Simulation summary

- Ac3Pa2N5S2 (space group I4/mmm, No. 139): DFT (r2SCAN) nearest neighbours (Pa–N) 2.22 Å, nearest neighbours (Ac–N) 2.85 Å, nearest neighbours (Pa–S) 2.87 Å
- CeGeO4 (space group I41/amd): HSE06 (on a learned potential's structures, which DFT didn't relax again where its forces were small, with any size correction from that potential's own relaxations, and in HSE06's lattice) (remark: here with no correction for the supercell's size) migration barrier for O by vacancies in all three directions, by HSE06 0.81 eV
- MoPt2Se5Te (space group Cm, No. 8), +0.75% uniaxial deformation along [010]: r²SCAN+rVV10 longest distance from Mo to its first shell of neighbours 3.067 Å, mean transverse strain -0.217 %
- Li6MoN4 (space group P4_2/nmc, No. 137): DFT (r2SCAN) nearest neighbours (Mo–N) 1.87 Å, nearest neighbours (Li–N) 2.03 Å
- magnesium scandium sulfide thiospinel, holes: HSE06+SOC highest power factor over relaxation time (300 K) 12 ×10¹⁰ W/(m K² s), highest power factor over relaxation time (600 K) 35 ×10¹⁰ W/(m K² s), highest power factor over relaxation time (900 K) 55 ×10¹⁰ W/(m K² s)
- BaIr4In2Ge4 (space group I-42m, No. 121): r²SCAN shifted to the HSE06 gap refractive index at long wavelengths 4.42, electronic permittivity 19.5, refractive index at 589 nm 4.81, birefringence at long wavelengths 0.410, birefringence at 589 nm 0.168, onset of direct absorption at 1 per μm 0.91 eV
- CaAu2Al2 (space group P4/nmm, No. 129): DFT (r2SCAN) elastic constant (C11) 132 GPa, elastic constant (C12) 51.8 GPa, elastic constant (C13) 77.2 GPa, elastic constant (C33) 134 GPa, elastic constant (C44) 30.8 GPa, elastic constant (C66) 24.6 GPa
- Mn2FeAs (space group F-43m, No. 216): DFT-PBEsol lowest optical phonon at the zone centre (negative if imaginary) 221.9 cm⁻¹
- Sc2MgO4 (space group R3m): SCAN (remark: doubtful: it includes the strain energy of another functional's geometry) formation energy -3.57 eV/atom
- K4NiBr6 (space group R-3c, No. 167): r²SCAN+U+rVV10 Curie Weiss temperature -4.1 K
- dipotassium sodium citrate (C6H5K2NaO7) (space group P-1, No. 2), vacant oxygen site (Va_O), Wyck. 2i, x/a = 0.41, y/b = 0.09, z/c = 0.2: r²SCAN+rVV10 with HSE06 band edges (remark: further charges may be stable) transition level above valence band (+2/+1) 0.19 eV, transition level below conduction band (+2/+1) 6.05 eV, transition level above valence band (+1/0) 0.56 eV, transition level below conduction band (+1/0) 5.68 eV
- CaZn3S4 (space group I-42m, No. 121): DFT (r2SCAN) formation energy -1.22 eV/atom